DFT results

Formula & Symmetry & System & Method & Formation energy of a close antisite pair [eV] \\
\hline
wurtzite indium antimonide & P6$_{3}$mc, no. 186 & In–Sb antisite pair, charge: 0 & r²SCAN+rVV10 & 1.79 \\
tetragonal AuSrSi$_{3}$ & I4mm, no. 107 & Au–Si antisite pair, charge: 0 & r2SCAN & 0.46 \\
orthorhombic MoY$_{2}$O$_{5}$ & Pnma, no. 62 & Mo–Y antisite pair, charge: 0 & r²SCAN+U & 2.01 \\
monoclinic YAM & - & Al–Y antisite pair, charge: 0 & r2SCAN & 2.70 \\
orthorhombic TiMnSr$_{4}$O$_{8}$ & Cmmm, no. 65 & Mn–Ti antisite pair, charge: 0 & r²SCAN+U & 0.25 \\
monoclinic Zr$_{4}$Sr$_{4}$O$_{11}$ & Pm, no. 6 & Sr–Zr antisite pair, charge: 0 & r2SCAN & 2.88 \\
Ca3Al2Ge2 & Immm & Al and Ge on each other's sites, charge: 0 & r2SCAN & 0.71 \\